- VNbC2 (R-3m): PET-OMat-S (machine-learned potential) unit cell volume (hexagonal axes, Z = 3) 123.0 Å³, volume per atom 10.25 Å³